CsIO₄ (No. 141) by DFT (r2SCAN) -> cell volume 598.8 Å³, number of atoms in the cell 24